First-principles data

tetragonal SmRh2B2C in #139 was studied in r2SCAN, where its n(C 2p) per atom summed over filled states equals 3.3 and its barycentre of the filled part of the C 2p band referenced to the Fermi energy equals -4.19 eV.